Cu3BaSe3 (Pm-3n, cubic) by r²SCAN → V_zz(Ba) 0.00 ×10²¹ V/m², V_zz(Cu) -0.37 ×10²¹ V/m², asymmetry parameter of the electric field gradient at Cu 0.00, abs(C_Q) for Cu 1.95 MHz, frequency of the uppermost Cu NQR line 0.976 MHz, V_zz(Se) 9.11 ×10²¹ V/m²
CoFeRhO4 (P4122) by r2SCAN+U → V_zz(Co) 1.01 ×10²¹ V/m², asymmetry parameter of the electric field gradient at Co 0.69, abs(C_Q) for Co 10.3 MHz, frequency of the uppermost Co NQR line 2.08 MHz, V_zz(Fe) 0.34 ×10²¹ V/m², asymmetry parameter of the electric field gradient at Fe 0.99
Na2PtH8 (C2/m) by r²SCAN → V_zz(Na) -0.103 ×10²¹ V/m², asymmetry parameter of the electric field gradient at Na 0.97, abs(C_Q) for Na 0.260 MHz, frequency of the uppermost Na NQR line 0.149 MHz
In2SrGe2 (P-3m1, trigonal) by r²SCAN → V_zz(Sr) 0.73 ×10²¹ V/m², asymmetry parameter of the electric field gradient at Sr 0.00, abs(C_Q) for Sr 5.39 MHz, frequency of the uppermost Sr NQR line 0.898 MHz, V_zz(In) 4.08 ×10²¹ V/m², asymmetry parameter of the electric field gradient at In 0.00